First-principles data

| Formula | Space group | Method | Phonon free energy Fph(50 K) [meV per atom] | Phonon free energy Fph(100 K) [meV per atom] | Phonon free energy Fph(200 K) [meV per atom] | Phonon free energy Fph(298 K) [meV per atom] | Phonon free energy Fph(600 K) [meV per atom] | Phonon free energy Fph(1000 K) [meV per atom] |
|---|---|---|---|---|---|---|---|---|
| Ca3N2 | C2/m | DFT (r2SCAN) | 49 | 47 | 36 | 15 | -87 | -280 |